First-principles data

compound; symmetry; system; theory; net magnetization [μ_B/atom]
Mn2Fe3GaS8; R-3m, rhombohedral; -; HISS; 0.93
Nb3Ni; Pm-3n, cubic; on the lattice of Nb3Pt; LDA; 0.00
Ni3HfO5; Cm, monoclinic; -; r2SCAN+U; 0.00
Ge2TeSe; R-3m, rhombohedral; -; HSE06; 0.00
Sc2NbCo5B2; P4/mbm, tetragonal; -; r²SCAN; 0.21
CsRbMnF5; Pmmm; -; r2SCAN+U; 0.00
CaCu3O4; Pm-3n; -; r2SCAN+U; 0.00
Li2ZnGa2O5; Cm, monoclinic; -; HSE06; 0.00
V6FePd; Pm-3, cubic; -; r²SCAN; 0.00
Ca4FeO5; I4/m, tetragonal; -; MS-B86bl; 0.40
Ba2Au2CoO2Se2; I4/mmm, tetragonal; -; rVV10; 0.25
Gd2Te3(100) slab; Pnma, orthorhombic; 11.9 Å film; LDA+U; 2.80
ZrRh2; Pnma; -; r²SCAN; 0.00
MnSe2O5; C2/c, monoclinic; -; r2SCAN+U; 0.00
MnAsO4·H2O; C2/c, monoclinic; -; r2SCAN+U; 0.00
Mg3Pd4Bi; R-3m, rhombohedral; -; GGA-PBEsol; 0.00
BaSrNiVO6; F-43m, cubic; -; AM05; 0.09
Rb3PaU2O9; P-3m1, trigonal; -; r²SCAN; 0.00
CaCu6Ge2; Cmcm, orthorhombic; -; r²SCAN; 0.00
Ti3Co2Cu; P-3m1, trigonal; -; r²SCAN; 0.15
Zr3MnSi2; Pnma, orthorhombic; -; r²SCAN; 0.00
NiAlW2O8; P1; -; r2SCAN+U; 0.00
MgPt2Ni; Cmmm, orthorhombic; -; r2SCAN+rVV10; 0.27
NbPO5; C2, monoclinic; -; r2SCANh; 0.00